We ran r2SCAN+U on ZnMn3O6 (space group P21/c) and found that its Zn 3d orbital occupancy per atom is 9.9, its DOS-weighted average of E − E_VBM over occupied Zn 3d states is -5.42 eV, its Mn 3d orbital occupancy per atom is 4.9, its DOS-weighted average of E − E_VBM over occupied Mn 3d states is -3.78 eV, its O 2p orbital occupancy per atom is 5.1 and its DOS-weighted average of E − E_VBM over occupied O 2p states is -3.44 eV. We ran r2SCAN+rVV10 on C11H10AgN3O3 (space group P2/c) and found that its ΔH_f is -0.1 eV atom⁻¹. We ran r2SCAN on Ba2NdBiO6 (space group C2/m) and found that its Ba 5p orbital occupancy per atom is 5.9, its DOS-weighted average of E − E_VBM over occupied Ba 5p states is -10.55 eV, its Nd 5d orbital occupancy per atom is 1.4, its DOS-weighted average of E − E_VBM over occupied Nd 5d states is -1.98 eV, its Bi 6s orbital occupancy per atom is 1.0 and its DOS-weighted average of E − E_VBM over occupied Bi 6s states is -7.95 eV. We ran r2SCAN with HSE06 band edges on an ErAu2/AlGaSb2(001) Schottky junction (remark: this method failed its lab check; 4f levels left out) and found that its n-type SBH is 0.23 eV and its p-type SBH is 0.61 eV. We ran r2SCAN+U on Ba2MnTaO6 (space group I4/mmm) and found that its calculated E_gap is 1.0 eV. When Zr4In2BO (space group P-3m1) is calculated with PBEsol, the frequency of the lowest Γ-point optical mode (negative values denote imaginary frequencies) is 60.65 cm^-1, the ρ_ab (phonon-limited, 300 K) is 36.69 uOhm cm, the phonon contribution to the c-axis resistivity at 300 K is 112.4 uOhm cm, the λ_e-ph is 0.498 and the electron mean free path at 300 K is 5.186 nm. We ran PBEsol on In3GaAlP5 (space group R3m) and found that its m_h* (harmonic average over directions) is 0.187 m0, its Voigt–Reuss–Hill shear modulus is 37.17 GPa, its Young's modulus (Voigt–Reuss–Hill average) is 95.32 GPa, its C11 is 128.2 GPa and its C12 is 47.35 GPa. We ran r2SCAN on Tl4ScIn3S8 (space group Cc) and found that its average volume per atom is 28 Å³ per atom. We ran r2SCAN+rVV10 on Rb2YGaCl6 (space group R-3) and found that its average volume per atom is 31 Å³ per atom. When Rb2CoS2 (space group Ibam) is calculated with r2SCAN+rVV10, the net magnetic moment μ is 0.0 μB/atom. When Sr2YMn2O7 (space group P21/m) is calculated with r2SCAN+U, the saturation magnetic polarisation J_s is 0.56 T and the spin polarisation at the Fermi level is 100 %. We ran r2SCAN on Ca3Zn4Si4 (space group Immm) and found that its orbital-resolved DOS at E_F for Ca 3d (eV⁻¹ per Ca atom) is 0.16, its orbital-resolved DOS at E_F for Zn 3d (eV⁻¹ per Zn atom) is 0.007 and its orbital-resolved DOS at E_F for Si 3p (eV⁻¹ per Si atom) is 0.16. We ran r2SCAN on the 121Sb Mössbauer spectrum of Ti2GaSb3 (space group P-4m2) and found that its average Mössbauer isomer shift (IS) referenced to InSb is 0.33 mm/s. We ran r2SCAN on RbInP2O7 (space group P21/c) and found that its ΔH_f is -2.4 eV atom⁻¹. When Au2CoSn (space group F-43m) is calculated with BEEF-vdW, the average volume per atom is 18 Å³ per atom. We ran r2SCAN+rVV10 on Ba2CuO2I2 (space group I4/mmm) and found that its ab-plane effective electron mass is 0.66 m0. We ran r2SCAN on K2Cd2Ge2O7 (space group P-31m) (remark: has imaginary modes) and found that its maximum imaginary frequency in the phonon spectrum (given as negative) is -54 cm^-1, its high-frequency edge of the phonon DOS is 922 cm^-1 and its highest Γ-point LO phonon wavenumber is 922 cm^-1. We ran r2SCAN with HSE06 band edges on the Ba vacancy (V_Ba) in Ba3MgTa2O9 (space group P-3m1) (site 2d at 1/3 2/3 0.34) (remark: further charges may be stable) and found that its unpaired electron number in the q = +2 state is 0.00, its unpaired electron number in the q = -1 state is 1 and its unpaired electron number in the q = -2 state is 0.00. When BaPtCl6 (space group R-3m) is calculated with HSE06, the calculated smallest direct gap is 2.72 eV, the calculated band gap with SOC is 2.74 eV and the calculated E_g^dir (with SOC) is 2.74 eV. When Ba2AuN2 (space group C2/c) is calculated with r2SCAN, the ΔH_f is -0.7 eV atom⁻¹. When β-In0.25Ga1.75O3/β-Al0.75In0.25GaO3 on β-Ga2O3(−201) is calculated with a dielectric-dependent hybrid + spin-orbit coupling, the CBM of β-Al0.75In0.25GaO3 relative to β-In0.25Ga1.75O3 is 0.560 eV, the calculated band gap of β-In0.25Ga1.75O3 is 4.871 eV and the calculated band gap of β-Al0.75In0.25GaO3 is 5.527 eV. We ran r2SCAN on V6AuSi (space group Pm-3) and found that its magnitude of the V spin magnetic moment with spin-orbit coupling is 0.37 μ_B and its total spin magnetic moment with spin-orbit coupling is 3.12 μB per formula unit. We ran r2SCAN+rVV10 with HSE06 band edges on a Cr dopant on a Mg site (Cr_Mg) in MgCd2Se2S (space group Cmc21) (in the growth that favours it most) and found that its energy of defect formation with the Fermi level at the gap centre is 0.75 eV. We ran r2SCAN on CoMo2Si2 (space group C2/m) and found that its average volume per atom is 13 Å³ per atom.